Within r2SCAN+rVV10, La₃SbAsN (P2₁/m) is found to have a N 2p orbital occupancy per atom of 3.8 and a DOS-weighted average of E − E_VBM over occupied N 2p states of -2.11 eV. Within r2SCAN+rVV10, C₁₃H₁₆N₂O₄ (P1̄) is found to have a C 2p orbital occupancy per atom of 2.7, a DOS-weighted average of E − E_VBM over occupied C 2p states of -5.48 eV, a H 1s orbital occupancy per atom of 0.7, a DOS-weighted average of E − E_VBM over occupied H 1s states of -5.79 eV, an O 2p orbital occupancy per atom of 4.4 and a DOS-weighted average of E − E_VBM over occupied O 2p states of -4.38 eV. LiPdH (P4/mmm) was studied in r2SCAN, where its Pd 4d orbital occupancy per atom equals 9.5, its barycentre of the filled part of the Pd 4d band referenced to the Fermi energy equals -3.41 eV, its H 1s orbital occupancy per atom equals 1.2 and its barycentre of the filled part of the H 1s band referenced to the Fermi energy equals -7.17 eV. Within r2SCAN, Sc3AgC (I4/mcm) is found to have a Sc 3d orbital occupancy per atom of 1.8, a barycentre of the filled part of the Sc 3d band referenced to the Fermi energy of -1.74 eV, an Ag 4d orbital occupancy per atom of 9.7, a barycentre of the filled part of the Ag 4d band referenced to the Fermi energy of -5.00 eV, a C 2p orbital occupancy per atom of 3.6 and a barycentre of the filled part of the C 2p band referenced to the Fermi energy of -2.35 eV.